DFT results

1. Cs4AmO4 (No. 12): DFT-r2SCAN unit cell volume (18 atoms) 450.0 Å³